formula; symmetry; theory; unit cell volume (24 atoms) [Å³]
SiGe; Cm; Tersoff (force field); 561.7